Calculated properties

At the N12 level, Zn2TiGeO6 (R3) shows a unit-cell volume (hexagonal axes) of 292.4 Å³ and a number of atoms in the cell of 30.
At the PET-OMat-S (machine-learned potential) level, CaMnSiCO6 (R3) shows a unit cell volume (hexagonal axes) of 375.9 Å³ and a number of formula units Z of 3.
At the DFT (r2SCAN) level, the Li-Ru-Ga compound LiRu2Ga3 (Cmmm) shows a cell volume (12 atoms) of 164.0 Å³.
According to DFT (r2SCAN), HgCd2TeSe2 (Imm2) has a unit cell volume (Z = 2) of 372.8 Å³.
According to DFT (r2SCAN), LiHf8Ti16C16S12 (R3m) has a volume of the conventional unit cell (hexagonal axes, 159 atoms) of 2164 Å³ and a volume per atom of 13.61 Å³.
According to DFT (r2SCAN), ThFeSbN (P4/nmm) has a volume of the conventional unit cell (Z = 2) of 162.9 Å³ and a volume per atom of 20.36 Å³.
According to DFT (PBEsol), BaSrRu2O6 (P4/mmm) has a volume of the conventional unit cell (10 atoms) of 123.5 Å³.
At the DFT (r2SCAN) level, the Hf-Fe-Au compound Hf3Fe2Au (P4/mmm) shows a unit cell volume of 102.4 Å³ and a number of formula units Z of 1.